Computed values

With AM05, we obtain for Ge2STe (Cm) (+1% biaxial strain in the (001) plane) a calculated Eg of 0.37 eV. Calculations on PrNHCl (#186) with HSE06 (remark: 4f levels left out) yield a calculated Eg of 4.86 eV. With HSE06, we obtain for SrThN2 (#166) a calculated Eg of 1.90 eV. Calculations on RbCoTiS3 (#11) with HSE06 yield a calculated Eg of 0.89 eV. Calculations on Te20O41 (#1) with HSE06 yield a calculated Eg of 4.05 eV. Measurements on B2O3 (P3121) find a band gap of 9.0 eV (α, hexagonal). Calculations on α-boron trioxide (#152) with HSE06 yield a calculated Eg of 8.46 eV. With LDA, we obtain for Y5ScPt3Pd3 (#44) a calculated Eg of 0.00 eV. Calculations on SrFe2F6 (C2/m) with HSE06 yield a calculated Eg of 3.42 eV. Calculations on Pd2GeSi (Pmc21) with HSE06 yield a calculated Eg of 0.00 eV. Calculations on Hf4ZnC2Sb (#187) with r2SCAN yield a calculated Eg of 0.00 eV. With r2SCAN, we obtain for a (100)-cut slab of Sr2Pd2Ga (about 10 Å thick (on the ordered crystal's own axes), with Ba for the outermost Sr) a calculated Eg of 0.00 eV. With HSE06, we obtain for CdHg3S2Te2 (Amm2) a calculated Eg of 0.27 eV. Calculations on Ta3V8Ir (R3m) with r2SCAN yield a calculated Eg of 0.00 eV. With HSE06, we obtain for MgZn2Se3 (#9) a calculated Eg of 2.84 eV. Calculations on MnOsSi2 (#4) (at 12 GPa) with mTASK yield a calculated Eg of 0.00 eV. With DD-RSH-CAM, we obtain for calcium magnesium oxide (CaMgO2) (#59) a calculated Eg of 7.59 eV. With PBEsol, we obtain for PdCu2Sn4 (#166) a calculated Eg of 0.00 eV. With r²SCAN+SOC, we obtain for W2PtAg (#38) a calculated Eg of 0.00 eV. With PBEsol, we obtain for Y3PBi2 (#164) a calculated Eg of 0.00 eV. With r²SCAN50, we obtain for Cd8S6SeTe (R3m) (+2% uniaxial strain along [0001], other dimensions held) a calculated Eg of 2.70 eV. Calculations on C11H5AuCl2F5N (#2) with HSE06 yield a calculated Eg of 3.47 eV. Calculations on Na5H4F (#12) with HSE06 yield a calculated Eg of 5.04 eV. Calculations on IrRh2Pt (I-4m2) with r2SCAN yield a calculated Eg of 0.00 eV. With HSE06, we obtain for Y3Ag3SnS8 (#166) a calculated Eg of 1.05 eV. With HSE06, we obtain for BaMnGeS4 (Fdd2) a calculated Eg of 3.19 eV. Calculations on ordered PtSe0.5S0.5 (#123) with TPSS yield a calculated Eg of 0.00 eV. With HSE06, we obtain for YRhSb2 (P4/nmm) a calculated Eg of 0.00 eV. Calculations on YMn2Al5 (I4/mmm) with r2SCAN yield a calculated Eg of 0.00 eV. Calculations on C26H34N4O10 (P-1) with HSE06 yield a calculated Eg of 4.06 eV. Calculations on ZrSn2O6 (Pmn21) with HSE06 yield a calculated Eg of 3.41 eV. With r2SCAN, we obtain for Na5YbNbP4 (Cc) a calculated Eg of 0.27 eV. With r2SCAN, we obtain for GeIr2O5 (#2) a calculated Eg of 1.04 eV.